First-principles data

| formula | symmetry | method | V/N [Å³ per atom] |
|---|---|---|---|
| Mo₄Ta₈AsSe₂₃ | P1, No. 1 | r²SCAN+rVV10 | 22 |